Computed values

According to r²SCAN+U, the (010) surface of Cr2SiO4 (Fddd) (ending in CrO2 over Si) has a moment within spheres of topmost atoms (Cr) of 2.88 μB.
According to r²SCAN, LaY5In3 (P63/mcm) has a magnetisation of 0.12 T and a spin polarisation at Fermi level of 53 %.
According to r²SCAN, GeSiO4 (I-4) (remark: signs depend on the cell's orientation) has a piezoelectric strain coefficient (d14) of 3.3 pC/N, a piezoelectric strain coefficient (d15) of -0.3 pC/N, a piezoelectric strain coefficient (d31) of -1.1 pC/N and a piezoelectric strain coefficient (d36) of 13.1 pC/N.
At the r²SCAN level, monoclinic GeO2 (C2/c, #15) shows an electron density of states mass of 0.37 m_e, an effective density of conduction states at 300 K of 5.7e+18 per cm³, a distance to the next conduction band of 2.35 eV, a hole mass of 6.3 m_e, a hole density of states mass of 8.3 m_e and an effective density of valence states at 300 K of 6e+20 per cm³.
At the r²SCAN level, Hf4AuC2As (P-6m2) shows a permittivity at 633 nm (ε1) of -0.96 and a permittivity at 633 nm (ε2) of 9.7.
According to r²SCAN+U, monoclinic VC2O6 (P2_1/c, #14) (absolute temperature 600 K) has a median free path (heat carriers) of 3.6 nm, a median speed (heat carriers) of 3.3 km/s and a median lifetime (heat carriers) of 1.1 ps.
According to r²SCAN, cubic vanadium tungsten germanide (V6WGe) (Pm-3, #200) has a formation energy of -0.18 eV/atom.
At the r²SCAN level, rhombohedral radium platinum chloride (RaPtCl6) (R-3m, #166) shows a volume of 26.7 Å³/atom.
At the r²SCAN level, V6PdPt (Pm-3) shows a permittivity at 633 nm (ε1) of -12 and a permittivity at 633 nm (ε2) of 38.
At the r²SCAN level, Ca3IrO6 (P21/c) shows a Curie Weiss temperature of -194 K.
At the r²SCAN level, monoclinic radium palladium sulfide (RaPd2S4) (P2_1/m, #11) shows a hole mass (at 20° from the normal to the ab plane) of 1.4 m_e, a hole mass (along b) of 2.8 m_e and a hole mass (at 20° from a) of 3.2 m_e.
At the r²SCAN + spin-orbit coupling level, Rb2CuMnSe4 (Fddd) shows a magnetic anisotropy constant of 0.095 MJ/m³, a magnetic anisotropy energy of 0.13 meV per magnetic atom and a spin magnetisation of 0.10 T.
At the r²SCAN level, orthorhombic Cu3Ag intermetallic (Imma, #74) shows a states at the Fermi level of 0.28 per eV per atom.
According to PBEsol, monoclinic SnLi2GeSe3S (Cm, #8) ((100)-plane biaxial strain: +0.8%) has a lowest optical phonon at the zone centre (negative if imaginary) of 33.55 cm⁻¹, a mean electronic relative permittivity of 9.449 and a long-wavelength refractive index (mean over directions) of 3.074.
According to r²SCAN+rVV10, triclinic C10H5ClO3 (P-1, #2) has a mean Bader charge (C) of 0.31 e, a mean Bader charge (H) of 0.13 e, a mean Bader charge (O) of -1.19 e and a mean Bader charge (Cl) of -0.25 e.
At the r²SCAN+U+rVV10 level, monoclinic sodium nickel cobalt oxide (NaNi2CoO6) (Cm, #8) shows a magnetic moment of 0.00 μB/atom.